Calculated properties

## Fe6AlGe [P4/mmm]
PBEsol results
total magnetic moment per formula unit: 13.23 μB